Computed values

DFT-r2SCAN run on ZnSeO3 (Pnma, no. 62) finished: density = 5.57 g/cm³, energy above competing phases = 44 meV/atom, cohesive energy = 3.65 eV/atom [experiment: ZnSeO3 (β): density = 4.71 g/cm³]
DFT-PBEsol run on rock salt LaS, at 1.5 GPa finished: density of states within about 0.2 eV of the Fermi level = 0.538 states/eV per atom, mean Fermi velocity = 7.312 10⁵ m/s, Drude plasma energy (mean over directions) = 5.945 eV, resistivity times mean free path, ρλ (mean over directions) = 10.84 10⁻¹⁶ Ω m²
DFT (LDA) run on Pb2CdS3 (P-3m1, no. 164) (remark: doubtful) finished: mean electronic relative permittivity = 15.47, long-wavelength refractive index (mean over directions) = 3.933
DFT-PBE run on RhPd6Pt (Fm-3m, no. 225) finished: volume = 15 Å³ per atom